First-principles data

C5H4Br2CuN in P21/c / HSE06 / computed VBM–CBM gap 2.87 eV